- AgLaOSe (space group P4/nmm): DFT (r2SCAN) phonon entropy at 50 K 22.8 J/(mol K), phonon entropy at 100 K 58.8 J/(mol K), phonon entropy at 200 K 111.2 J/(mol K), phonon entropy at 298 K 146.8 J/(mol K), phonon entropy at 600 K 213.2 J/(mol K), phonon entropy at 1000 K 263.6 J/(mol K)
- lithium iron(III) diphosphate (LiFeP2O7) (space group P21): r2SCAN+U phonon entropy at 50 K 8 J/(mol K), phonon entropy at 100 K 35 J/(mol K), phonon entropy at 200 K 102 J/(mol K), phonon entropy at 298 K 164 J/(mol K), phonon entropy at 600 K 309 J/(mol K), phonon entropy at 1000 K 436 J/(mol K)
- Ba5P2O2 (space group Ima2): r2SCAN+rVV10 phonon entropy at 50 K 66.6 J/(mol K), phonon entropy at 100 K 154.8 J/(mol K), phonon entropy at 200 K 279.9 J/(mol K), phonon entropy at 298 K 362.7 J/(mol K), phonon entropy at 600 K 514.8 J/(mol K), phonon entropy at 1000 K 629.1 J/(mol K)
- indium antimonate (InSbO4) (space group P21/c): DFT (r2SCAN) phonon entropy at 50 K 6.0 J/(mol K), phonon entropy at 100 K 25.2 J/(mol K), phonon entropy at 200 K 70.2 J/(mol K), phonon entropy at 298 K 109.8 J/(mol K), phonon entropy at 600 K 198.0 J/(mol K), phonon entropy at 1000 K 270.6 J/(mol K)